Simulation summary

We ran r2SCAN+U on manganese orthovanadate (space group I$\bar{4}$, no. 82) and found that its Bader volume averaged over Mn sites is 9.9 Å³, its Bader volume averaged over V sites is 7.4 Å³ and its Bader volume averaged over O sites is 14.3 Å³.

When SrHF (space group P4/nmm) is calculated with r2SCAN, the Bader volume averaged over Sr sites is 18.1 Å³, the Bader volume averaged over H sites is 15.0 Å³ and the Bader volume averaged over F sites is 16.2 Å³.

We ran r2SCAN+rVV10 on C$_{16}$H$_{17}$CuNO$_{4}$S (space group P$\bar{1}$, no. 2) and found that its Bader volume averaged over N sites is 12.6 Å³, its Bader volume averaged over H sites is 6.6 Å³, its Bader volume averaged over Cu sites is 9.2 Å³, its Bader volume averaged over C sites is 10.1 Å³, its Bader volume averaged over O sites is 15.3 Å³ and its Bader volume averaged over S sites is 25.7 Å³.

We ran r2SCAN on Li2PtSi3 (space group P63/mmc) and found that its Bader volume averaged over Li sites is 3.5 Å³, its Bader volume averaged over Pt sites is 26.3 Å³ and its Bader volume averaged over Si sites is 17.7 Å³.

We ran r2SCAN+U+rVV10 on InTiSnCl$_{6}$ (space group C2, no. 5) and found that its Bader volume averaged over In sites is 31.7 Å³, its Bader volume averaged over Ti sites is 9.7 Å³, its Bader volume averaged over Sn sites is 24.6 Å³ and its Bader volume averaged over Cl sites is 30.5 Å³.

When lanthanum oxyorthosilicate (space group C2/c, no. 15) is calculated with r2SCAN, the Bader volume averaged over La sites is 20.2 Å³, the Bader volume averaged over Si sites is 2.9 Å³ and the Bader volume averaged over O sites is 17.3 Å³.

We ran r2SCAN on CaY3S4 (space group I4/mmm) and found that its Bader volume averaged over Ca sites is 12.6 Å³, its Bader volume averaged over Y sites is 15.5 Å³ and its Bader volume averaged over S sites is 28.0 Å³.

When Rb3Se2S (space group P-62m) is calculated with r2SCAN+rVV10, the Bader volume averaged over Rb sites is 30.1 Å³, the Bader volume averaged over Se sites is 42.1 Å³ and the Bader volume averaged over S sites is 36.1 Å³.

When Bi$_{2}$TaO$_{5}$F (space group Pca2$_{1}$, no. 29) is calculated with r2SCAN, the Bader volume averaged over Bi sites is 18.1 Å³, the Bader volume averaged over Ta sites is 9.1 Å³, the Bader volume averaged over O sites is 13.1 Å³ and the Bader volume averaged over F sites is 11.6 Å³.

When YSc2In (space group Immm) is calculated with r2SCAN, the Bader volume averaged over Y sites is 20.2 Å³, the Bader volume averaged over Sc sites is 19.2 Å³ and the Bader volume averaged over In sites is 39.4 Å³.

We ran r2SCAN on Hf3CuZn3 (space group Imm2) and found that its Bader volume averaged over Hf sites is 16.6 Å³, its Bader volume averaged over Cu sites is 16.7 Å³ and its Bader volume averaged over Zn sites is 17.9 Å³.

When Cu$_{7}$Ag$_{2}$ (space group I4/mmm, no. 139) is calculated with r2SCAN, the Bader volume averaged over Cu sites is 11.7 Å³ and the Bader volume averaged over Ag sites is 16.4 Å³.